Simulation summary

InGaTe2 (I222) by PBE → volume of the unit cell 500.4 Å³, number of formula units Z 4, volume per atom 31.27 Å³
Bi2(SO4)3 (C2/c) by r2SCAN+rVV10 → unit cell volume (68 atoms) 946.6 Å³
InMn3Cs3AsF9 (No. 121) by r²SCAN → unit cell volume (Z = 8) 2396 Å³
Sn2CuSrSi (No. 107) by r2SCAN+rVV10 → unit cell volume (10 atoms) 226.8 Å³
CaBPO5 (P3121) by r²SCAN → volume of the conventional unit cell 255.4 Å³, number of atoms in the cell 24
Nb3Ta2C5 (No. 187) by PBEsol → unit cell volume (10 atoms) 113.2 Å³
Hg2SSe (P3m1) by WC → unit cell volume 111.6 Å³, number of formula units Z 1
zircon-type ScPO4 (No. 141) by r²SCAN → volume of the conventional unit cell (Z = 4) 252.1 Å³
dhcp La by revPBE → cell volume V (4 atoms) 154.2 Å³, volume per atom 38.55 Å³
Ni4Hf8As3P (No. 8) by r²SCAN → cell volume 537.7 Å³, number of formula units Z 2
HgCd3S2Te2 (P3m1) by SevenNet-l3i5 (machine-learned potential) → volume of the conventional unit cell 250.1 Å³, number of atoms in the cell 8, volume per atom 31.27 Å³
CsLuO2 (P63/mmc) by PBEsol → unit cell volume 137.5 Å³, number of atoms in the cell 8
FeGeO3 clinopyroxene by r²SCAN → unit cell volume 452.8 Å³, number of formula units Z 8
SrPbZr3O8 (Cm) by PBEsol → volume of the conventional unit cell (Z = 2) 399.0 Å³, volume per atom 15.35 Å³
Zn2SSe (No. 160) by Stillinger-Weber (force field) → conventional cell volume (hexagonal axes) 257.1 Å³, number of formula units Z 3
Cr2Ti2O7 (P-1) by HSEsol → cell volume 218.0 Å³, number of formula units Z 2
Fe6PtNi (I4/mmm) by PET-OMat-S (machine-learned potential) → unit cell volume (Z = 2) 198.0 Å³
β-GaSe (P63/mmc) by vdW-DF2 → volume of the conventional unit cell 225.8 Å³, number of formula units Z 4
AgCa2O3 (No. 12) by r²SCAN → unit-cell volume (Z = 2) 161.6 Å³
VScSi4 (No. 22) by PBE → conventional cell volume (24 atoms) 349.3 Å³
CSi5 (No. 155) by GFN1-xTB (tight binding) → volume of the conventional unit cell (hexagonal axes) 632.0 Å³, number of atoms in the cell 36
PdRhMg2 (No. 225) by r²SCAN → volume of the unit cell (Z = 4) 241.4 Å³
ZrScSi2As2 (No. 99) by PBEsol → cell volume V 106.2 Å³, number of formula units Z 1
BiYNa2O4 (No. 10) by r2SCAN+D3(BJ) → volume of the unit cell 113.2 Å³, number of atoms in the cell 8, volume per atom 14.15 Å³